When Mg2Ag3Al in Cmmm is calculated with DFT (r2SCAN), the 4d-projected local density of states at the Fermi level per eV per silver atom is 0.030 and the 3p-projected local density of states at the Fermi level per eV per aluminum atom is 0.35.
When B6Bi in R-3m is calculated with DFT (PBEsol), the lowest zone-center optical phonon frequency (negative if imaginary) is 117.8 1/cm.
When Ac2ZnCoO6 in Fm-3m is calculated with r2SCAN + SOC, the Co orbital moment for magnetization along the c axis is -0.003 μB and the m_orb(Co) for M ∥ [1 −1 0] is 0.028 μB.
When Cd2GeSe4 in I-42m is calculated with DFT (r2SCAN), the ΔH_f is -0.56 eV/atom.
We ran hybrid DFT (HSE06) on Ag2CdGeS4 in I-42m and found that its clamped-ion dielectric permittivity ε(∞) is 5.87, its n is 2.42, its birefringence δ is 0.051, its sub-bandgap reflectance is 0.173 and its electronic dipole polarizability is 27.2 Å³ per formula unit.
When MgCeCo2P2 in P-3m1 is calculated with SevenNet-l3i5 (machine-learned potential), the lowest zone-center optical phonon frequency (negative if imaginary) is 99.04 1/cm.
We ran DFT (r2SCAN) on Tm2Ni12P7 in P-6 and found that its spectral width of the hyperbolic regime is 0.00 eV and its average imaginary part of the interband relative permittivity (800–2500 nm) is 41.
We ran DFT (r2SCAN) on CoPt9In2 in P4/mmm and found that its V_zz at the Co nucleus is -3.70 ×10²¹ V/m², its Co-site field-gradient asymmetry parameter is 0.00, its Co quadrupolar coupling constant C_Q (absolute value) is 37.6 MHz, its position of the highest-frequency peak in the cobalt NQR spectrum is 8.06 MHz, its V_zz at the In nucleus is 1.00 ×10²¹ V/m² and its In-site field-gradient asymmetry parameter is 0.00.
When C13H11NO3S in P-1 is calculated with r2SCAN+rVV10, the ΔH_f is -0.19 eV/atom.
We ran DFT (r2SCAN) on Y8GeAs4S3 in R-3m and found that its S quadrupolar coupling constant C_Q (absolute value) is 2.25 MHz and its position of the highest-frequency peak in the sulfur NQR spectrum is 1.13 MHz.
When neutral V_{P} (site 4 of 8) in ordered Ga0.125Al0.875P in P3m1 (simulation box of 64 atoms) is calculated with DFT (r2SCAN) (remark: doubtful: the moment doesn't fit the electron count, so bands are partly filled on this k-mesh), the net spin magnetisation per cell is 0.778 μB and the largest single-site spin moment (m_max) is 0.076 μB.
When a nearest-neighbor F_{C}–V_{C} pair in 4H-carborundum is calculated with hybrid DFT (HSE06), the E_bind (F_{C}^{•} + V_{C}^{••} ⇌ (F_{C}-V_{C})^{•••}, positive = bound) is 0.41 eV, the E_bind (F_{C}^{•} + V_{C}^{•} ⇌ (F_{C}-V_{C})^{••}, positive = bound) is 1.11 eV, the E_bind (F_{C}^{•} + V_{C}^{×} ⇌ (F_{C}-V_{C})^{•}, positive = bound) is 1.62 eV, the E_bind (F_{C}^{•} + V_{C}′ ⇌ (F_{C}-V_{C})^{×}, positive = bound) is 2.20 eV and the E_bind (F_{C}^{•} + V_{C}′′ ⇌ (F_{C}-V_{C})′, positive = bound) is 2.74 eV.
When InAl2N3 in Cmc2_1 is calculated with r2SCANh, the clamped-ion dielectric permittivity ε(∞) is 4.85, the wavenumber of the lowest optical phonon at the Γ point is 135 1/cm and the highest phonon frequency at Γ with the non-analytical term correction is 858 1/cm.
We ran DFT (r2SCAN) on Mo7C2 in Cmc2_1 and found that its ΔH_f is 0.00 eV/atom.
We ran DFT (r2SCAN) on Zr7Al4C10 in P-3m1 and found that its ΔH_f is -0.74 eV/atom.
When InGa3P2As2 in P3m1 is calculated with B3PW91, the calculated largest eigenvalue gap in the neighborhood of the Fermi level is 1.719 eV and the calculated E_LUMO − E_HOMO is 1.719 eV.
We ran r2SCAN+DMFT at 600 K with a fixed double counting on CaCoN in P42/mmc and found that its sensitivity of the electrical resistivity to a factor-of-ten decrease in the assumed scattering rate is 30 %, its thermoelectric power factor S²σ of the paramagnetic phase at 600 K from DMFT is 0.2 μW/(cm K²) and its paramagnetic DMFT electronic thermal conductivity at 600 K is 12.6 W/(m K).
We ran vdW-DF2 on RuNi2Cu2 in Imm2 and found that its calculated bandgap is 0.00 eV.
We ran DFT (r2SCAN) on ordered Mg0.5Cd0.5O in I-42d and found that its Kurtz–Perry effective second-harmonic generation coefficient d_KP is 5.64 pm/V, its largest nonlinear optical coefficient d with fundamental and second harmonic polarised in the same direction is 7.71 pm/V and its Miller's ratio is 0.237 pm/V.
We ran r2SCAN+rVV10 on C20H13ClN2O3S in P-1 and found that its shortest C–S bond length is 1.77 Å.
When Sr2Sn(Se4)(OH)6·6H2O in P-1 is calculated with r2SCAN+rVV10, the cell volume per atom is 11.0 Å³/atom.
We ran r2SCAN+U on ZnNi9O10 in P-1 and found that its square root of the per-axis mean-square displacement (MSD) of Zn at 0 K is 0.039 Å, its square root of the per-axis mean-square displacement (MSD) of Ni at 0 K is 0.037 Å and its square root of the per-axis mean-square displacement (MSD) of O at 0 K is 0.053 Å.
We ran HSE06 + SOC on the junction between In0.0625Ga0.9375As0.6875P0.3125 and GaAs1−xSbx (x = 0.25) on GaAs(001) and found that its conduction band discontinuity ΔE_c (positive if higher in GaAs0.75Sb0.25) is -0.060 eV, its valence band discontinuity ΔE_v (positive if higher in In0.0625Ga0.9375As0.6875P0.3125) is -0.473 eV, its calculated E_g(In0.0625Ga0.9375As0.6875P0.3125) is 1.474 eV and its calculated E_g(GaAs0.75Sb0.25) is 0.941 eV.
We ran r2SCAN+rVV10 on C8H24N4O20P4 in P-1 and found that its conduction-band effective mass is 17.00 mₑ.